DFT results

crystal & symmetry & method & result \\
\hline
CsBaAsP6 & P21/m & PBEsol & volume of the unit cell 554.6 Å³; number of formula units Z 2 \\
ordered PbMo$_{0.5}$W$_{0.5}$O$_{4}$ & I$\bar{4}$ & r²SCAN & unit cell volume (24 atoms) 360.2 Å³; volume per atom 15.01 Å³ \\